DFT results

Formula	Symmetry	Theory	r2SCAN-calculated ε_inf
BeGeP2	I-42d	r2SCAN	9.57
CuHgSeI	Pbam, #55	r2SCAN	7.77
SrGa₂Sb₂O₇	R32, #155	r2SCAN	3.43
cesium magnesium beryllium fluoride (Cs₂Mg₂Be₃F₁₂)	P2₁3, #198	r2SCAN	2.05
Zr3O3N2	Cmcm	r2SCAN	5.36
magnesium cadmium zinc telluride (MgCd₂ZnTe₄)	I4̄, #82	r2SCAN	6.80
Ga₂SiTe	P4̄m2, #115	r2SCAN	12.40
Ca3SbBO3	P63/mmc	r2SCAN	4.99